Calculated properties

At the r2SCAN+rVV10 level, LaAuS2 (Pnnm, No. 58) shows an energy above hull of 59 meV/atom, a cohesive energy of 5.13 eV/atom, a density of 6.59 g/cm³ and a formation energy with spin-orbit coupling of -1.571 eV/atom.
At the r2SCAN+rVV10 level, C12H12CdCl2N2O2 (P-1, No. 2) shows an energy above hull of 215 meV/atom, a cohesive energy of 4.78 eV/atom and a density of 2.24 g/cm³.
At the r2SCAN+rVV10 level, Ba2(CN2)ICl (Cm) shows an energy above hull of 45 meV/atom, a cohesive energy of 5.15 eV/atom, a density of 3.97 g/cm³ and a formation energy with spin-orbit coupling of -1.640 eV/atom.
According to r2SCAN+rVV10, Cs2MoO2S2 (C2/c) has an energy above hull of 0.0 meV/atom, a cohesive energy of 4.54 eV/atom and a density of 3.95 g/cm³.
According to r2SCAN+rVV10, HgN2F2 (C2/m, No. 12) has an energy above hull of 73 meV/atom, a cohesive energy of 3.36 eV/atom, a density of 5.33 g/cm³ and a formation energy with spin-orbit coupling of -0.929 eV/atom.
At the DFT-r2SCAN level, Cs3CaF7 (Cm, No. 8) shows an energy above hull of 91 meV/atom, a cohesive energy of 3.66 eV/atom and a density of 3.62 g/cm³.
According to r2SCAN+rVV10, Cs2NdSmSe4 (P2/m, No. 10) (remark: 4f levels left out) has an energy above hull of 2 meV/atom and a density of 5.40 g/cm³.
At the DFT-r2SCAN level, Y4N2Te2S (C2/m, No. 12) shows an energy above hull of 2 meV/atom, a cohesive energy of 5.69 eV/atom, a density of 5.10 g/cm³ and a formation energy with spin-orbit coupling of -1.955 eV/atom.
At the DFT-r2SCAN level, YbAcON (Pca21, No. 29) (remark: One compound that might be among its lowest competing phases, YbAc9 (structure by analogy, space group Amm2, with 20 atoms in its primitive cell), went uncalculated, so the energy above the hull may be too low) shows an energy above hull of 111 meV/atom.
At the DFT-r2SCAN level, BaAlSiH (P3m1) shows an energy above hull of 0.0 meV/atom, a cohesive energy of 3.70 eV/atom and a density of 3.78 g/cm³.
According to DFT-r2SCAN, barium pyrovanadate (Ba2V2O7) (C2/m, No. 12) has an energy above hull of 64 meV/atom, a cohesive energy of 6.01 eV/atom and a density of 4.02 g/cm³.
According to r2SCAN+rVV10, SrCeAsP (R3m, No. 160) has an energy above hull of 7 meV/atom, a cohesive energy of 4.73 eV/atom and a density of 5.06 g/cm³.